First-principles data

Mn₂FeGa₂Al (space group Pmm2); r²SCAN; magnetization M: 0.00 μB/atom
V₃FeCo₄ (space group I4/mmm), P = 5 GPa; GGA-PBEsol (remark: doubtful); magnetization M: 0.00 μB/atom
Cu₂Ta₄O₁₁ (space group Cc); r²SCAN+U; magnetization M: 0.00 μB/atom
BaVF₆ (space group R3̄); optB88-vdW+SOC; magnetization M: 0.12 μB/atom
Ta₃VMn₂ (space group P4/mmm); r²SCAN; magnetization M: 0.00 μB/atom
NiTeSe₅ (space group P1); r²SCAN+rVV10 (remark: the magnetic order is undecided); magnetization M: 0.01 μB/atom
Ta₂SnN (space group P3̄m1); r²SCAN; magnetization M: 0.00 μB/atom
Sr2CeNpP4 (space group P2/m); r²SCAN+rVV10; magnetization M: 0.00 μB/atom